Ru4NiPd3Si4 [I-42m] / PET-OMat-S (machine-learned potential) / unit cell volume (24 atoms) 334.3 Å³
Sc₂TiSiO₇ [No. 8] / rigid-ion Morse (force field) / unit cell volume (22 atoms) 274.6 Å³
PbBi₂Se₄ (lead bismuth selenide) [No. 166] / PBE / unit cell volume (hexagonal axes, Z = 3) 659.4 Å³
GaAlAsSb [Pmm2] / r2SCAN-L / unit cell volume 103.8 Å³ / number of formula units Z 1 / volume per atom 25.95 Å³
Sc₂InSe (scandium indium selenide) [No. 166] / r2SCAN+SOC / unit cell volume (hexagonal axes) 268.7 Å³ / number of formula units Z 3
SiPdGe [No. 129] / PW91 / unit cell volume 102.4 Å³ / number of atoms in the cell 6
Ti₃Ag intermetallic [No. 44] / PBE / unit cell volume (Z = 2) 138.3 Å³
Hf₂ZnN (hafnium zinc nitride) [No. 166] / r²SCAN / unit cell volume (hexagonal axes, Z = 3) 184.5 Å³
ilmenite-type LiTaO₃ / PBE / unit cell volume (hexagonal axes, 30 atoms) 346.6 Å³
CoGa₂Se₄ (cobalt gallium selenide) [No. 82] / r²SCAN / unit cell volume (Z = 2) 334.7 Å³ / volume per atom 23.91 Å³
KCo4O8 [I4/m] / r²SCAN / unit cell volume (26 atoms) 251.7 Å³ / volume per atom 9.680 Å³
ordered Cu₂Al₀.₅Ga₀.₅S₃ [No. 8] / MACE-MPA-0 (machine-learned potential) / unit cell volume 446.9 Å³ / number of atoms in the cell 24 / volume per atom 18.62 Å³